DFT results

Compound, Symmetry, Method, Result
LaP5, P2_1/m, r2SCAN meta-GGA, cell volume V (12 atoms) 265.6 Å³
BaAu8As, Immm, r2SCAN meta-GGA, cell volume V 849.6 Å³; number of atoms in the cell 40
CaCu2ZrSn2, R3m, MACE-MPA-0 (machine-learned potential), cell volume V (hexagonal axes) 391.6 Å³; number of formula units Z 3
HgCd3Te4, I-42m, r2SCAN meta-GGA, cell volume V 564.9 Å³; number of formula units Z 2; volume per atom 35.31 Å³
WMoRuNi, Pmmm, SCAN, cell volume V (4 atoms) 54.14 Å³
NiCoGaO4, P4122, r2SCAN+U, cell volume V (28 atoms) 270.5 Å³; volume per atom 9.660 Å³
NbRh2Al5, Cm, HSE06 hybrid DFT, cell volume V (16 atoms) 239.1 Å³
Sr5Ca3Si4, Pm, r2SCAN meta-GGA, cell volume V 372.6 Å³; number of atoms in the cell 12; volume per atom 31.05 Å³
NbW2SnSi5, Cm, PET-OMat-S (machine-learned potential), cell volume V 271.6 Å³; number of atoms in the cell 18; volume per atom 15.09 Å³
Nb2N, R-3m, HSE06 hybrid DFT, "cell volume V (hexagonal axes, 9 atoms) 120.5 Å³"
Mg6STe5, C2/m, PET-OMat-S (machine-learned potential), cell volume V 604.3 Å³; number of atoms in the cell 24
IrO3, P6_322, GGA-PBEsol, cell volume V (8 atoms) 83.13 Å³